formula	symmetry	case	method	result
MoSi2-type OsAl2	-	-	an independent-particle absorption spectrum (r2SCAN, shifted to HSE06's gap)	theoretical offset of the absorption edge above E_g 1.20 eV; birefringence at 589 nm 0.162; n at 589 nm 4.10
AgAl23Sn12Te12	P1	gap: own, wavelength: 1550, thickness: 500	r2SCAN	theoretical offset of the absorption edge above E_g 0.17 eV; theoretical Kane parameter E_p for the transition across the lowest direct bandgap 0.11 eV; n at 1550 nm 3.73; birefringence at 1550 nm 0.367